Simulation summary

Be2ZnSe3 in Cc, #9, Be-site Li (Li_Be) by a hydrogen-like model (on r2SCAN's band mass) (remark: a hydrogen-like estimate) => defect's acceptor level, above the valence-band top 0.10 eV, defect's deepest level, from the nearer band edge 0.10 eV
orthorhombic YF3 in Pnma, Cd on Y's site by r2SCAN, against HSE06's band edges => defect's acceptor level, above the valence-band top 2.17 eV, defect's deepest level, from the nearer band edge 2.17 eV, peak of the defect's emission 5.46 eV, defect's classical barrier to capture 2.85 eV
Zn4CdTe5 in P3m1, #156, Te-site P (P_Te) by r2SCAN+rVV10, against HSE06's band edges => defect's acceptor level, above the valence-band top 0.31 eV, defect's deepest level, from the nearer band edge 0.31 eV